Calculated properties

According to r²SCAN+rVV10, sodium lanthanum sulfide in I4<sub>1</sub>/amd has a volume of the conventional unit cell (Z = 4) of 402.1 Å³ and a volume per atom of 25.13 Å³.

According to r²SCAN, Au4AlSn in C2/m has a volume of the conventional unit cell of 221.6 Å³, a number of formula units Z of 2 and a volume per atom of 18.47 Å³.

At the r²SCAN level, gallium(III) sulfide in Cm shows a volume of the conventional unit cell of 481.3 Å³ and a number of formula units Z of 4.

According to r²SCAN+rVV10, TiRuTeO<sub>7</sub> in P2<sub>1</sub> has a volume of the conventional unit cell (Z = 8) of 862.4 Å³ and a volume per atom of 10.78 Å³.

According to GGA-PBEsol, Ru<sub>8</sub>Ge in C2/m (remark: doubtful: it relaxed to a cell whose proportions differ from the given one's by over 8%) has a volume of the conventional unit cell of 243.4 Å³ and a number of atoms in the cell of 18.

At the rigid-ion Morse (force field) level, MgSc2SnO6 in R3 shows a volume of the conventional unit cell (hexagonal axes) of 347.9 Å³, a number of formula units Z of 3 and a volume per atom of 11.60 Å³.

At the vdW-DF3-opt2 level, YPb<sub>2</sub> in Cmcm shows a volume of the conventional unit cell of 336.4 Å³, a number of formula units Z of 4 and a volume per atom of 28.04 Å³.

According to HSE, MnSbO2I in P21/m (remark: not the ground state) has a volume of the conventional unit cell (Z = 2) of 217.9 Å³.

According to r²SCAN, Cs2CeI6 in Fm-3m has a volume of the conventional unit cell (Z = 4) of 1746 Å³ and a volume per atom of 48.51 Å³.

At the r²SCAN level, Mn<sub>2</sub>ZnAs<sub>2</sub> in Cm shows a volume of the conventional unit cell (Z = 2) of 189.7 Å³.

According to GGA-PBE, anti-ThCr2Si2-type Ce2BiO2 in I4/mmm has a volume of the conventional unit cell (10 atoms) of 213.3 Å³.

According to r²SCAN, Sc<sub>2</sub>OsRh in Fm-3m has a volume of the conventional unit cell of 263.2 Å³, a number of atoms in the cell of 16 and a volume per atom of 16.45 Å³.